First-principles data

CuAg2SbTe4 (I-4, tetragonal)
functional: r2SCAN meta-GGA
magnetic moment per formula unit: 0.00 μB

LaGeSi (I-4m2, tetragonal)
functional: r2SCAN meta-GGA
magnetic moment per formula unit: 0.00 μB

SnPb5Te6 (P-3m1, trigonal)
functional: vdW-DF-cx
magnetic moment per formula unit: 0.00 μB

double perovskite NbGdBa2O6 (I4/m, tetragonal)
functional: B3LYP
magnetic moment per formula unit: 7.0 μB

Ti3Zn3C (Fd-3m)
functional: r2SCAN meta-GGA
magnetic moment per formula unit: 0.98 μB

TiAlCsO4 (Pna21, orthorhombic)
functional: r2SCAN meta-GGA
magnetic moment per formula unit: 0.00 μB

TcCdCs2Cl6 (Fm-3m, cubic)
functional: r2SCAN meta-GGA
magnetic moment per formula unit: 0.00 μB

AlRbSi (P4/nmm, tetragonal)
functional: r2SCAN meta-GGA
magnetic moment per formula unit: 0.00 μB